Simulation summary

We ran r2SCAN meta-GGA on monoclinic Ca₄TbO(BO₃)₃ (#8) and found that its maximum Pockels coefficient r_max is 2.22 pm/V, its largest product of the cubed refractive index and the Pockels coefficient is 11.9 pm/V and its max. EO figure of merit n³r/ε_r (ε_r parallel to the field) is 1.12 pm/V.
When Ca3Ga3TaSi2O14 (P321) is calculated with r2SCAN meta-GGA, the maximum Pockels coefficient r_max is 1.05 pm/V, the largest product of the cubed refractive index and the Pockels coefficient is 5.99 pm/V and the max. EO figure of merit n³r/ε_r (ε_r parallel to the field) is 0.29 pm/V.
When ferroelectric orthorhombic HfO₂ is calculated with r2SCAN meta-GGA, the maximum Pockels coefficient r_max is 6.53 pm/V, the largest product of the cubed refractive index and the Pockels coefficient is 64.8 pm/V and the max. EO figure of merit n³r/ε_r (ε_r parallel to the field) is 2.94 pm/V.